First-principles data

Within r2SCAN + SOC, conduction electrons in Ba3Mg2Cu2P4 [P-3m1] (remark: The undoped crystal's own electrons and holes change the coefficient by 10 μV/K or more up to 10¹⁸ per cm³ at 300 K, up to 10¹⁹ at 600 K and up to 10²⁰ at 900 K, and the second set's often at heavier doping and lower temperature too. Those values, of which some even have their sign reversed, hang on the gap, and on giving electrons and holes the same relaxation time. r2SCAN usually makes a gap too narrow. HSE06 gives these bands a gap of 0.72 eV) is found to have a peak relaxation-time-normalized power factor at 600 K with S at least 100 μV K⁻¹ in absolute value of 22 ×10¹⁰ W/(m K² s).
Holes in the valence band of Na3As-type sodium antimonide was studied in HSE06 + SOC, where its peak relaxation-time-normalized power factor at 300 K with S at least 100 μV K⁻¹ in absolute value equals 6.0 ×10¹⁰ W/(m K² s).
Conduction electrons in orthorhombic magnesium germanium nitride [Pna2_1] was studied in r2SCAN + SOC, where its highest power factor normalised by the relaxation time at 300 K equals 2.1 ×10¹⁰ W/(m K² s), its highest power factor normalised by the relaxation time at 600 K equals 5.8 ×10¹⁰ W/(m K² s) and its highest power factor normalised by the relaxation time at 900 K equals 10 ×10¹⁰ W/(m K² s).
Electrons in Na3Ga(HPO4)(PO4)(OH) [C2/m] was studied in r2SCAN + SOC, where its highest power factor normalised by the relaxation time at 300 K equals 2.9 ×10¹⁰ W/(m K² s), its highest power factor normalised by the relaxation time at 600 K equals 8.1 ×10¹⁰ W/(m K² s) and its highest power factor normalised by the relaxation time at 900 K equals 15 ×10¹⁰ W/(m K² s).
Within r2SCAN + SOC, holes in the valence band of ordered Hg0.5Zn0.5Te [Pmn2_1] (remark: The undoped crystal's own electrons and holes change the coefficient by 10 μV/K or more up to 10¹⁸ per cm³ at 600 K and up to 10¹⁹ at 900 K, and the second set's often at heavier doping and lower temperature too. Those values, of which some even have their sign reversed, hang on the gap, and on giving electrons and holes the same relaxation time. r2SCAN usually makes a gap too narrow. HSE06 gives these bands a gap of 0.69 eV) is found to have a peak relaxation-time-normalized power factor at 300 K with S at least 100 μV K⁻¹ in absolute value of 5.0 ×10¹⁰ W/(m K² s).
Within HSE06 + SOC, conduction electrons in BaSrMgP2 [Cmc2_1] is found to have a peak relaxation-time-normalized power factor at 300 K with S at least 100 μV K⁻¹ in absolute value of 3.9 ×10¹⁰ W/(m K² s) and a peak relaxation-time-normalized power factor at 600 K with S at least 100 μV K⁻¹ in absolute value of 23 ×10¹⁰ W/(m K² s).
Within r2SCAN + SOC, conduction electrons in PdSiSe3 [C2/m] (remark: The undoped crystal's own electrons and holes change the coefficient by 10 μV/K or more up to 10¹⁸ per cm³ at 900 K, and the second set's often at heavier doping and lower temperature too. Those values hang on the gap, and on giving electrons and holes the same relaxation time. r2SCAN usually makes a gap too narrow) is found to have a highest power factor normalised by the relaxation time at 300 K of 7.1 ×10¹⁰ W/(m K² s), a highest power factor normalised by the relaxation time at 600 K of 22 ×10¹⁰ W/(m K² s) and a highest power factor normalised by the relaxation time at 900 K of 38 ×10¹⁰ W/(m K² s).
Holes in beta-GaS [P63/mmc] was studied in HSE06 + SOC, where its highest power factor normalised by the relaxation time at 300 K equals 7.7 ×10¹⁰ W/(m K² s) and its highest power factor normalised by the relaxation time at 600 K equals 17 ×10¹⁰ W/(m K² s).
Holes in the valence band of (NH4)2SrFe(CN)6 [P2_1/c] was studied in HSE06 + SOC (remark: The holes are so heavy that they may hop rather than move in bands, which the calculation assumes), where its highest power factor normalised by the relaxation time at 300 K equals 3.9 ×10¹⁰ W/(m K² s), its highest power factor normalised by the relaxation time at 600 K equals 4.3 ×10¹⁰ W/(m K² s) and its highest power factor normalised by the relaxation time at 900 K equals 3.9 ×10¹⁰ W/(m K² s).
Holes in Cu2InBS4 [I-4] was studied in r2SCAN + SOC, where its highest power factor normalised by the relaxation time at 300 K equals 39 ×10¹⁰ W/(m K² s), its highest power factor normalised by the relaxation time at 600 K equals 58 ×10¹⁰ W/(m K² s) and its highest power factor normalised by the relaxation time at 900 K equals 62 ×10¹⁰ W/(m K² s).
Within r2SCAN + SOC, holes in NaC3H2O3N3·H2O [P-1] (remark: The holes are so heavy that they may hop rather than move in bands, which the calculation assumes) is found to have a highest power factor normalised by the relaxation time at 300 K of 4.8 ×10¹⁰ W/(m K² s), a highest power factor normalised by the relaxation time at 600 K of 5.0 ×10¹⁰ W/(m K² s) and a highest power factor normalised by the relaxation time at 900 K of 4.7 ×10¹⁰ W/(m K² s).
Within r2SCAN + SOC, conduction electrons in Cs2NaBiCl6 (cesium sodium bismuth chloride) [Fm-3m] is found to have a peak relaxation-time-normalized power factor at 300 K with S at least 100 μV K⁻¹ in absolute value of 6.8 ×10¹⁰ W/(m K² s).